- PdSbAs (Pmn2₁): DFT-HSE06 conventional cell volume (6 atoms) 125.7 Å³
- BaSrTiO4 (I4mm): DFT-r2SCAN volume of the conventional unit cell (14 atoms) 202.9 Å³, volume per atom 14.49 Å³
- beta1-Ni₃Si: DFT-r2SCAN volume of the unit cell 41.72 Å³, number of formula units Z 1, volume per atom 10.43 Å³
- Co₄Ir (I4/m): DFT-r2SCAN volume of the unit cell (Z = 2) 117.8 Å³, volume per atom 11.78 Å³
- SrPb₂S₃ (Immm): r2SCAN+rVV10 unit cell volume (12 atoms) 319.4 Å³
- Mg₄Sb₂S (I4/mmm): DFT-HSE06 volume of the unit cell (Z = 2) 332.9 Å³
- AuCuBr₆ (R3̄): HISS volume of the unit cell (hexagonal axes, 24 atoms) 644.5 Å³
- MnZn2As2 (P-3m1): DFT-PBE volume of the conventional unit cell (Z = 1) 93.50 Å³
- Al₃NPAs (Imm2): PET-MAD-S 1.6 (machine-learned potential) volume of the conventional unit cell (Z = 2) 206.0 Å³, volume per atom 17.17 Å³
- PbZn5Se4Te2 (P3m1): DFT-r2SCAN cell volume (Z = 1) 324.3 Å³, volume per atom 27.02 Å³
- TiVO₃ (R3c): r2SCAN+U volume of the unit cell (hexagonal axes, Z = 6) 312.0 Å³, volume per atom 10.40 Å³
- ThGeO4 (P21/c): DFT-HSE06 cell volume (24 atoms) 315.8 Å³
- W2MoS6 (Cm): PET-MAD-S 1.6+D3(BJ) (machine-learned potential) unit cell volume 320.4 Å³, number of atoms in the cell 18, volume per atom 17.80 Å³
- Sr₂NI (R3̄m): DFT-PBEsol unit-cell volume (hexagonal axes, Z = 3) 314.0 Å³, volume per atom 26.17 Å³
- In₄As₃Sb (P4̄m2): r2SCAN+SOC unit cell volume 240.9 Å³, number of formula units Z 1
- AlSb (F-43m): MACE-MPA-0+D3(BJ) (machine-learned potential) unit cell volume 231.4 Å³, number of formula units Z 4
- NaBaAgHfS₄ (P4̄2c): DFT-r2SCAN unit cell volume 412.7 Å³, number of atoms in the cell 16
- NaNi₃F₇ (Imma): PBE+U unit cell volume 527.6 Å³, number of formula units Z 4
- cementite-type Pd₃P: DFT-PBEsol conventional cell volume (16 atoms) 228.2 Å³
- LuNbSe₄ (C2/c): DFT-PBEsol volume of the unit cell (Z = 4) 556.5 Å³
- La₆CuIn₅ (Cmmm): DFT-r2SCAN cell volume (Z = 2) 723.6 Å³
- NaNbTe₂ (P6̄m2): PET-OMat-S (machine-learned potential) unit cell volume 104.8 Å³, number of atoms in the cell 4
- Ca₂CoPdZn (Imm2): DFT-PBEsol unit-cell volume (Z = 2) 193.7 Å³
- Li4MnSi2O7 (Cc): DFT-HSE06 volume of the unit cell 576.8 Å³, number of formula units Z 4
- AgAlS₂ (P3m1): DFT-r2SCAN cell volume V 73.17 Å³, number of atoms in the cell 4
- CdMg₂SSe₂ (Imm2): DFT-r2SCAN conventional cell volume (12 atoms) 310.5 Å³, volume per atom 25.87 Å³
- GaB₃As₃Sb (P3m1): DFT-r2SCAN volume of the unit cell 135.4 Å³, number of atoms in the cell 8
- Fe5MnO8 (F-43m): DFT-PBE volume of the conventional unit cell (56 atoms) 597.5 Å³, volume per atom 10.67 Å³
- Cu3Au-type PdAu₃: DFT-PBEsol unit cell volume (Z = 1) 65.23 Å³
- AuBe (Pm3̄m): DFT (LDA) volume of the conventional unit cell (Z = 1) 24.62 Å³
- Sc₂CoZn (Fm3̄m): DFT-r2SCAN unit cell volume (16 atoms) 273.9 Å³
- Ti₂SiGeO₈ (I4̄m2): MACE-MPA-0+D3(BJ) (machine-learned potential) unit cell volume 244.6 Å³, number of formula units Z 2, volume per atom 10.19 Å³